compound  space group  system  method  energy of hydrolysis to NH3 [eV per H₂O]
Ti₅ON₄  Immm, no. 71  anion: N  r2SCAN  -1.43